DFT results

crystal & space group & theory & real part of the refractive index & optical anisotropy Δn \\
\hline
monoclinic strontium tungsten oxide Sr3W2O9 & C2/c & r2SCAN, of the electrons alone, at long wavelengths & 2.085 & 0.119 \\
monoclinic RbHClF & Cm & r2SCAN, of the electrons alone, at long wavelengths & 1.404 & 0.068 \\